According to r²SCAN+rVV10 with HSE06 band edges, Cu2CdGeTe4 (001) covered by Ba2PdF6 (100) has a valence band offset Ev(film) − Ev(substrate) of -2.86 eV and a conduction band offset Ec(film) − Ec(substrate) of 0.637 eV.
According to r²SCAN+rVV10 with HSE06 band edges, KHoS2 (10-14) covered by PbBrF (001) (remark: 4f levels left out) has a valence band offset Ev(film) − Ev(substrate) of -1.38 eV and a conduction band offset Ec(film) − Ec(substrate) of -1.30 eV.